Crystal, Symmetry, Theory, Unit cell volume [Å³], Number of formula units Z, Volume per atom [Å³]
ZrN, P63/mmc, PET-OMat-S (machine-learned potential), 48.60, 2, 12.15